Calculated properties

According to DFT-r2SCAN, NbV2P (P4_2/n) has an E_form of -0.7 eV atom⁻¹.
At the r2SCAN+U+rVV10 level, NiTcI6 (P-31m) shows an E_form of -0.2 eV atom⁻¹.
According to DFT-r2SCAN, CoRu2B2 (P4/mbm) has an E_form of -0.2 eV atom⁻¹.
Experimentally, CuGaTe2 (I-42d) has a formation enthalpy of -168.2 kJ/mol. At the r2SCAN+SOC level, chalcopyrite CuGaTe2 shows an E_form of -0.3 eV atom⁻¹.
According to DFT-r2SCAN, ZrNiCuAl (P-3m1) has an E_form of -0.5 eV atom⁻¹.
At the PET-OMat-S (machine-learned potential) level, LiErNiSn (F-43m) shows an E_form of -0.6 eV atom⁻¹.
At the DFT-r2SCAN level, Mg2InAl3O8 (R-3m) shows an E_form of -2.9 eV atom⁻¹.
At the DFT-HSE06 level, roterbärite (CuPdBiSe3) shows an E_form of -0.4 eV atom⁻¹.